DFT results

1. Li4SnRuO6 in C2: r2SCAN meta-GGA mean Ru spin magnetic moment including the spin polarization it induces 1.99 μB
2. La2CuPtO6 in C2/m: r2SCAN+U mean Cu spin magnetic moment including the spin polarization it induces 1 μB